DFT results

cubic Y2O3 (space group Ia-3), Zr on Y's site next to a vacancy of O by DFT-r2SCAN => triple donor level (+3/+2) above E$_{v}$ 2.06 eV, double donor level (+2/+1) above E$_{v}$ 3.02 eV, donor level (+1/0) above E$_{v}$ 4.13 eV, acceptor level (0/-1) above E$_{v}$ 4.57 eV, double acceptor level (-1/-2) above E$_{v}$ 4.78 eV
monoclinic LiCu$_{2}$BP$_{2}$O$_{10}$H$_{2}$ (space group No. 15) by DFT-r2SCAN => RMS atomic displacement (P, a axis, 298 K) 0.074 Å, root mean square displacement (RMSD) of P along the crystallographic b axis at 298 K 0.068 Å, 298 K rms displacement ⟨u_c²⟩^(1/2) of phosphorus atoms 0.067 Å, RMS atomic displacement (O, a axis, 298 K) 0.099 Å, root mean square displacement (RMSD) of O along the crystallographic b axis at 298 K 0.090 Å, 298 K rms displacement ⟨u_c²⟩^(1/2) of oxygen atoms 0.090 Å
SrPaCl6 (space group R-3) by r²SCAN+rVV10 => single-crystal elastic constant C11 28.9 GPa, single-crystal elastic constant C12 11.3 GPa, single-crystal elastic constant C13 14.3 GPa, single-crystal elastic constant C33 26.3 GPa, single-crystal elastic constant C44 12.4 GPa, single-crystal elastic constant C14 -4.4 GPa
Pd2GeAs (space group Pmc21) by DFT-r2SCAN => worst-axis ρ$_{0λ}$ 15.6 ×10⁻¹⁶ Ω m²
tetragonal MgBaAsBr (space group No. 129), biaxially strained by -1% in the (110) plane by DFT-HSE06 => softest optical mode frequency at q = 0 (negative if unstable) 43.14 cm^-1
wurtsalt ZrZnN$_{2}$ (space group No. 156), 300 K by DFT-r2SCAN => phonon frequency below which 50% of the heat is carried 95 cm^-1, phonon frequency below which 90% of the heat is carried 233 cm^-1
orthorhombic Ga$_{3}$In$_{4}$P$_{6}$As (space group No. 44), antimony substitutional on phosphorus ($\mathrm{Sb_{P}}$) (site 6 of 6), 1-in-12 replacement by DFT-r2SCAN => substitutional energy 0.72 eV
tetragonal SnCoYLa$_{2}$ (space group No. 123) by DFT-r2SCAN => average interband contribution to Im(ε) in the 800–2500 nm range 26